Computed values

Within r2SCAN+rVV10, monoclinic CoCrSe4 in C2/m, monoclinic is found to have a minimum cobalt–selenium bond distance d_min of 2.38 Å and a minimum chromium–selenium bond distance d_min of 2.46 Å.
monoclinic Cs2InSb in P21/m, monoclinic (uniaxially strained by -1% along [010]) was studied in revTPSS (remark: doubtful), where its average electron effective mass equals 0.98 mₑ.
Within HSE06, Ta4ReTe10 in Cm (remark: doubtful: it includes the strain energy of another functional's geometry) is found to have a formation enthalpy of -0.39 eV per atom.
Within SCAN, cubic ZrAgIn in F-43m, cubic is found to have a computed band-gap energy of 0.22 eV.
Within r2SCAN shifted to the HSE06 gap, CaTi(PO4)2 in P-3m1 is found to have an index of refraction at 589 nm for light polarized perpendicular to the c-axis of 1.89 and an index of refraction for c-polarized light (589 nm) of 1.91.
Within r2SCAN, the (110) facet of orthorhombic ZrCr2 in Cmcm, orthorhombic (top layer Zr2Cr, then 2 Cr) is found to have a γ_surf of 1.90 J/m2.
orthorhombic PdCu in Cmcm, orthorhombic was studied in r2SCAN, where its theoretical density equals 10.59 g/cm3, its cohesion energy equals 4.08 eV per atom and its total density of states (TDOS) at EF equals 0.372 per eV per atom.
Within HSE06, a neutral Si vacancy (site 1 of 6) in SnSi3Ge4 in Pm (32-atom cell) is found to have a computed electronic gap between occupied and empty levels of 0.000 eV.